| Compound | Symmetry | Functional | Remark | Result |
|---|---|---|---|---|
| germanium monosulfide | No. 187 | PET-OMat-S (machine-learned potential) | - | unit-cell volume 40.94 Å³; number of formula units Z 1 |
| ordered Sn₀.₆₂₅Si₀.₃₇₅ | No. 215 | SCAN | - | cell volume (8 atoms) 230.3 Å³; volume per atom 28.79 Å³ |
| FeCoPt5Ni3 | Cm | DFT (PBEsol) | - | unit-cell volume 259.5 Å³; number of formula units Z 2; volume per atom 12.97 Å³ |
| body-centered cubic niobium | - | PET-OMAD-S (machine-learned potential) | - | cell volume 35.08 Å³; number of atoms in the cell 2; volume per atom 17.54 Å³ |
| bismuth tellurochloride | No. 186 | r2SCAN+D3(BJ) | - | unit cell volume (Z = 2) 197.2 Å³ |
| kermesite (Sb2OS2) | P-1 | SevenNet-0+D3(BJ) (machine-learned potential) | doubtful | unit cell volume 425.7 Å³; number of formula units Z 4; volume per atom 21.29 Å³ |
| Ba₂YInTe₅ | No. 36 | hybrid DFT (HSE06) | - | unit cell volume 1326 Å³; number of formula units Z 4 |
| Na₂HgSiS₃Se | No. 8 | DFT (PBEsol) | - | unit cell volume (16 atoms) 367.2 Å³ |
| TaZr2P3 | I4/mmm | PET-OMat-S (machine-learned potential) | - | cell volume V (Z = 2) 211.9 Å³ |
| Rh2CuAl | P4mm | r2SCAN+rVV10 | - | cell volume V (Z = 1) 52.07 Å³ |
| Fr₂NaGaF₆ | No. 225 | PET-MAD-S 1.6 (machine-learned potential) | - | volume of the conventional unit cell 704.2 Å³; number of formula units Z 4 |
| TiRuAgAl | I-4m2 | DFT (PBEsol) | - | volume of the unit cell (8 atoms) 118.7 Å³; volume per atom 14.83 Å³ |
| GaScN₂ | No. 166 | DFT (PBEsol) | - | volume of the conventional unit cell (hexagonal axes) 123.2 Å³; number of formula units Z 3; volume per atom 10.27 Å³ |
| La₂NiZrS₅ | No. 36 | DFT (r2SCAN) | - | volume of the unit cell 749.5 Å³; number of formula units Z 4 |
| RbCs₃BrICl₂ | No. 123 | DFT (PBEsol) | - | cell volume 362.5 Å³; number of formula units Z 1; volume per atom 45.31 Å³ |
| B₃N₂P | No. 156 | PET-OMat-S (machine-learned potential) | - | volume of the unit cell 46.36 Å³; number of atoms in the cell 6; volume per atom 7.727 Å³ |
| CaPb₂BrCl₅ | No. 8 | rVV10 | - | conventional cell volume (Z = 2) 538.5 Å³ |
| K2CaSnO4 | P2/m | DFT (PBEsol) | - | unit-cell volume 118.7 Å³; number of formula units Z 1 |
| Na2BeSiTe4 | I-42m | r2SCAN+rVV10 | - | volume of the conventional unit cell 427.7 Å³; number of atoms in the cell 16; volume per atom 26.73 Å³ |
| CaHg₂F₄ | No. 139 | DFT (r2SCAN) | - | unit cell volume 262.1 Å³; number of formula units Z 2 |
| Cs₃RbCl₄ | No. 123 | DFT (PBE) | - | conventional cell volume 287.6 Å³; number of formula units Z 1 |
| MoGeSi | No. 107 | optB86b-vdW | - | unit-cell volume (6 atoms) 85.99 Å³ |
| MgCdZn2Te4 | I-4 | r2SCAN+rVV10 | - | volume of the unit cell 494.9 Å³; number of atoms in the cell 16 |
| Mg2Ni5CuB2 | P4/mbm | DFT (r2SCAN) | - | unit cell volume 213.0 Å³; number of atoms in the cell 20 |